Simulation summary

Within r2SCAN+rVV10, BaZnSbF (#129) is found to have a cell volume (Z = 2) of 189.8 Å³.

FeCoNi5Pt (#71) was studied in HISS (remark: doubtful: the cell isn't fully relaxed), where its cell volume equals 200.7 Å³ and its number of atoms in the cell equals 16.

La2CoAlO6 (R-3) was studied in r2SCAN+U, where its cell volume (hexagonal axes, 30 atoms) equals 327.9 Å³.

TiVNi2Si4 (#123) was studied in PBEsol, where its cell volume (8 atoms) equals 96.56 Å³.

Within r2SCAN+rVV10, LiMgH3 (R3c) is found to have a cell volume (hexagonal axes, Z = 6) of 279.0 Å³.

Mn2Fe5Pt (#38) was studied in PET-OMat-S (machine-learned potential), where its cell volume (Z = 2) equals 192.5 Å³.

YAl3In2N6 (#156) was studied in PET-MAD-S 1.6 (machine-learned potential), where its cell volume (12 atoms) equals 128.7 Å³.

KRhSe2 (R-3m) was studied in PBEsol, where its cell volume (hexagonal axes, Z = 3) equals 267.6 Å³.

TiGeO4 (I41/a) was studied in r2SCAN, where its cell volume equals 227.8 Å³, its number of formula units Z equals 4 and its volume per atom equals 9.490 Å³.

TbAgTe2 (#113) was studied in r2SCAN (remark: not the ground state), where its cell volume equals 241.4 Å³, its number of atoms in the cell equals 8 and its volume per atom equals 30.17 Å³.

ZrMo2Si6 (#21) was studied in PBEsol, where its cell volume equals 254.9 Å³, its number of formula units Z equals 2 and its volume per atom equals 14.16 Å³.

Within SevenNet-0 (machine-learned potential), calcium stannate (#140) is found to have a cell volume of 259.8 Å³, a number of atoms in the cell of 20 and a volume per atom of 12.99 Å³.

Within r2SCAN+rVV10, KZnAs (#194) is found to have a cell volume of 153.5 Å³ and a number of formula units Z of 2.

Li8TiO6 (P63cm) was studied in rigid-ion Morse (force field), where its cell volume (30 atoms) equals 293.0 Å³.

Li2CoMnO4 (#119) was studied in PBEsol, where its cell volume (Z = 2) equals 129.2 Å³.

LiFeWO4Cl (#11) was studied in r2SCAN+U, where its cell volume equals 249.0 Å³, its number of formula units Z equals 2 and its volume per atom equals 15.56 Å³.

Within r2SCAN, Zr6AlGa2N3 (C2/m) is found to have a cell volume of 388.3 Å³ and a number of formula units Z of 2.

Within r2SCAN, ScNb3C2P2 (#156) is found to have a cell volume (Z = 1) of 111.8 Å³ and a volume per atom of 13.98 Å³.

Within PBE, antifluorite K2ReCl6 (Fm-3m) is found to have a cell volume of 1021 Å³, a number of atoms in the cell of 36 and a volume per atom of 28.35 Å³.

Nb2Rh3Pt (#65) was studied in r2SCAN, where its cell volume (Z = 2) equals 181.8 Å³.

Ca4Co (Pm-3m) was studied in LDA, where its cell volume (5 atoms) equals 152.0 Å³.

Within r2SCAN+D3(BJ), C2CdN2 (#136) is found to have a cell volume (Z = 2) of 187.9 Å³.

Within PBE, MnFeNi2 (Pmmm) is found to have a cell volume (4 atoms) of 47.40 Å³.

cobalt(II) fluoride (#136) was studied in PBEsol, where its cell volume equals 67.91 Å³ and its number of formula units Z equals 2.

Ca6HgPbO2 (#225) was studied in r2SCAN, where its cell volume equals 898.8 Å³ and its number of atoms in the cell equals 40.

Sr4NiGe3Te4O24 (#149) was studied in r2SCAN, where its cell volume equals 483.5 Å³ and its number of atoms in the cell equals 36.

Within r2SCAN+D3(BJ), AlB3P4 (#12) is found to have a cell volume (Z = 4) of 521.5 Å³ and a volume per atom of 16.30 Å³.

Ca2AgCu2 (#15) was studied in PET-MAD-S 1.6 (machine-learned potential), where its cell volume equals 418.7 Å³ and its number of formula units Z equals 4.

GaScSi2O7 (#5) was studied in PBEsol, where its cell volume (22 atoms) equals 239.4 Å³ and its volume per atom equals 10.88 Å³.

Ir2Pt5Ge3Si5 (#160) was studied in PET-OMat-S (machine-learned potential), where its cell volume (hexagonal axes, 45 atoms) equals 788.7 Å³.

Within B3LYP+SOC, Mg2Bi2S4BrCl (#8) is found to have a cell volume of 510.2 Å³ and a number of formula units Z of 2.

Within r2SCAN, Au3POSe3 (#8) is found to have a cell volume of 394.9 Å³ and a number of formula units Z of 2.